With r2SCAN, we obtain for SrRu2Ga2B in P4/mmm a convex hull distance ΔE_hull of 0.0 meV/atom, a cohesive energy Ec of 4.89 eV/atom, a total DOS at the Fermi energy of 0.36 per eV per atom, a γ_band of 5.10 mJ/(mol K²) and a theoretical density of 7.29 g/cm^3. With r2SCAN, we obtain for PtPdTi₂ in P4/mmm a convex hull distance ΔE_hull of 24 meV/atom, a cohesive energy Ec of 5.57 eV/atom, a total DOS at the Fermi energy of 0.70 per eV per atom, a γ_band of 6.56 mJ/(mol K²), a theoretical density of 10.71 g/cm^3 and a formation enthalpy with spin-orbit coupling of -0.774 eV/atom. Calculations on AuPdSr in C2/m with r2SCAN yield a convex hull distance ΔE_hull of 58 meV/atom, a cohesive energy Ec of 3.78 eV/atom, a total DOS at the Fermi energy of 0.35 per eV per atom, a γ_band of 2.46 mJ/(mol K²), a theoretical density of 9.24 g/cm^3 and a formation enthalpy with spin-orbit coupling of -0.664 eV/atom. With r2SCAN, we obtain for ZnNi₂Nb in Pmmn a convex hull distance ΔE_hull of 35 meV/atom, a cohesive energy Ec of 4.53 eV/atom, a total DOS at the Fermi energy of 0.55 per eV per atom, a γ_band of 5.16 mJ/(mol K²) and a theoretical density of 8.87 g/cm^3. With r2SCAN, we obtain for AlPt₂Pd₆ in P4₂/mnm a convex hull distance ΔE_hull of 6 meV/atom, a cohesive energy Ec of 4.72 eV/atom, a total DOS at the Fermi energy of 1.14 per eV per atom, a γ_band of 24.21 mJ/(mol K²), a theoretical density of 13.17 g/cm^3 and a formation enthalpy with spin-orbit coupling of -0.316 eV/atom. With r2SCAN, we obtain for Ni₅MgSc₆ in Cmmm a convex hull distance ΔE_hull of 53 meV/atom, a cohesive energy Ec of 4.44 eV/atom, a total DOS at the Fermi energy of 0.66 per eV per atom, a γ_band of 18.6 mJ/(mol K²) and a theoretical density of 4.91 g/cm^3. With r2SCAN+rVV10, we obtain for Bi₆Y₅Ca in C2/m a convex hull distance ΔE_hull of 14 meV/atom, a cohesive energy Ec of 4.36 eV/atom, a total DOS at the Fermi energy of 0.20 per eV per atom, a γ_band of 5.8 mJ/(mol K²), a theoretical density of 7.64 g/cm^3 and a formation enthalpy with spin-orbit coupling of -1.092 eV/atom. With r2SCAN, we obtain for Sn₂PdRhBa in P4/nmm a convex hull distance ΔE_hull of 2 meV/atom, a cohesive energy Ec of 4.33 eV/atom, a total DOS at the Fermi energy of 0.45 per eV per atom, a γ_band of 5.25 mJ/(mol K²), a theoretical density of 8.12 g/cm^3 and a formation enthalpy with spin-orbit coupling of -0.703 eV/atom.